HSE06@PBE gives montroydite (mercury monoxide) a computed minimum direct band gap of 2.634 eV.

r2SCAN+rVV10 predicts that monoclinic Cs<sub>2</sub>PaI<sub>4</sub>Br<sub>2</sub> (C2/m, no. 12) has a nearest-neighbour Pa–Br distance of 2.76 Å, a nearest-neighbour Pa–I distance of 3.04 Å and a nearest-neighbour Cs–Br distance of 3.72 Å.

r2SCAN shifted to the HSE06 gap predicts that Ga2Se2S (Cc) has a refractive index n (λ → ∞) of 2.48, an ε<sub>∞</sub> of 6.17, a real part of the complex refractive index at 589 nm of 2.65, a birefringence in the long-wavelength limit of 0.035, a double refraction for 589 nm light of 0.047 and an E<sub>onset</sub> (direct absorption, α = 1/μm) of 2.73 eV.

r2SCAN+U gives cubic Ra<sub>2</sub>NiPuO<sub>6</sub> (Fm-3m, no. 225) an effective density of states in the valence band at 300 K of 7.1e+19 per cm³, a spacing between the uppermost valence band and the next one of like spin of 0.93 eV and an energy separation between the spin-up and spin-down valence-band maxima of 1.25 eV.

r2SCAN meta-GGA predicts that tetragonal Ag<sub>3</sub>BeF<sub>5</sub> (I4/mcm, no. 140) has a modulus of elasticity in shear of 14.3 GPa, a Young's modulus (Y) of 40.1 GPa, a Poisson's coefficient ν of 0.41, a theoretical density of 6.32 g/cm3, an inverse volume compressibility of 71.8 GPa and an A^U of 0.09.

r2SCAN meta-GGA gives orthorhombic Cu<sub>2</sub>GeSTe<sub>2</sub> (Imm2, no. 44) (+2.25% shear deformation between [100] and [010]) a near-Fermi-level density of states (DOS, window half-width ≈ 0.2 eV) of 0.256 states/eV per atom, an E<sub>strained</sub> − E<sub>unstrained</sub> of 0.724 meV/atom and a shearing stress of 0.433 GPa.

r2SCAN + spin-orbit coupling predicts that p-type conduction in rhombohedral BaSrBiSbO<sub>6</sub> (R3, no. 146) has an absolute Seebeck coefficient S(T = 600 K) at doping level N = 1e+18 cm⁻³ of 723 uV/K, an absolute Seebeck coefficient S(T = 600 K) at doping level N = 1e+19 cm⁻³ of 525 uV/K, an absolute Seebeck coefficient S(T = 600 K) at doping level N = 1e+20 cm⁻³ of 327 uV/K and an absolute Seebeck coefficient S(T = 600 K) at doping level N = 1e+21 cm⁻³ of 132 uV/K.

r2SCAN meta-GGA gives orthorhombic La<sub>2</sub>SiO<sub>4</sub>Se (Pbcm, no. 57) a bulk/shear modulus ratio of 2.09, a longitudinal speed of sound of 5.44 km/s, a sound velocity v<sub>T</sub> (shear mode) of 2.94 km/s, an average speed of sound of 3.28 km/s, a Debye temperature θ<sub>D</sub> of 386 K and a glass limit of κ<sub>lat</sub> of 0.98 W m⁻¹ K⁻¹.

r2SCAN meta-GGA predicts that rhombohedral Sc<sub>4</sub>ZnAl<sub>3</sub> (R-3m, no. 166) has a theoretical density of 3.56 g/cm3, an energy relative to competing phases of 0 meV/atom, a cohesive energy per atom of 4.01 eV atom⁻¹ and a total DOS at the Fermi energy of 0.43 per eV per atom.

HSE06 + spin-orbit coupling gives electron transport in tetragonal Hf<sub>2</sub>Ni<sub>2</sub>GaSb (I-42d, no. 122) an absolute Seebeck coefficient S(T = 300 K) at doping level N = 1e+18 cm⁻³ of -480 uV/K, an absolute Seebeck coefficient S(T = 300 K) at doping level N = 1e+19 cm⁻³ of -292 uV/K, an absolute Seebeck coefficient S(T = 300 K) at doping level N = 1e+20 cm⁻³ of -144 uV/K and an absolute Seebeck coefficient S(T = 300 K) at doping level N = 1e+21 cm⁻³ of -36 uV/K.

r2SCAN+U predicts that monoclinic NiMo<sub>2</sub>O<sub>6</sub> (C2/m, no. 12) has a modulus of elasticity in shear of 77 GPa and a Young's modulus (Y) of 199 GPa.

r2SCAN meta-GGA gives tetragonal BaSiI (I4<sub>1</sub>/a, no. 88) a heat of formation of -1.22 eV atom⁻¹.

r2SCAN meta-GGA gives cubic spinel CuIn<sub>5</sub>S<sub>8</sub> (temperature: 600 K) a phonon frequency below which 50% of the heat is carried of 31 cm-1 and a phonon frequency below which 90% of the heat is carried of 95 cm-1.

r2SCAN meta-GGA predicts that rubidium palladium uranium sulfide (Rb2Pd2US4) (C2/m, monoclinic) has a V<sub>zz</sub>(Rb) of -4.92 ×10²¹ V/m², a Rb-site field-gradient asymmetry parameter of 0.06, a Rb quadrupolar coupling magnitude of 15.9 MHz and a position of the highest-frequency peak in the rubidium NQR spectrum of 7.95 MHz.

r2SCAN meta-GGA gives orthorhombic SnRu<sub>7</sub>O<sub>16</sub> (Cmmm, no. 65) a maximum local magnetic moment of 0.90 Bohr magnetons, a saturation magnetization of 0.10 T and a magnitude of the spin polarisation P at the Fermi energy of 17 %.

r2SCAN shifted to the HSE06 gap + spin-orbit coupling gives Rb2PbSnSb2 (P3m1) a computed absorption onset energy minus bandgap of 0.16 eV, an E<sub>onset</sub> (direct absorption, α = 10/μm) of 1.53 eV, a direct-transition absorption coefficient α(589 nm) of 26 per μm and an ideal PCE at 0.5 μm absorber thickness (direct transitions only) of 6.6 %.